* Al<sub>3</sub>TiHf<sub>12</sub> [No. 123]: r2SCAN meta-GGA titanium electric field gradient (V<sub>zz</sub>) -2.16 ×10²¹ V/m², Ti quadrupolar asymmetry parameter η<sub>Q</sub> 0.00, magnitude of the Ti quadrupole coupling constant 12.9 MHz, max. NQR freq. (Ti) 2.77 MHz
* Al4C2SeS [I-4], Cr on Al's site: r2SCAN, against HSE06's band edges defect donor level below the conduction band edge 0.82 eV, acceptor level above the VBM 2.26 eV, deepest defect level measured from the nearest band edge 0.82 eV